{"compound": "CuAlSeS", "space_group": "I212121", "system": "N_Se defect", "method": "DFT-HSE06", "remark": "further charges may be stable", "(0/−) level relative to the valence band maximum [eV]": 0.40, "(0/−) level's depth below the conduction band minimum [eV]": 2.23}
{"compound": "glassy Ga40O60", "system": "N_O defect, average over sites", "method": "DFT-r2SCAN", "remark": "the same calculation in HSE06 failed its lab check; a learned potential made the glass", "(+/0) level relative to the valence band maximum [eV]": 0.80, "(0/−) level relative to the valence band maximum [eV]": 1.13, "(+/−) level relative to the valence band maximum [eV]": 0.97}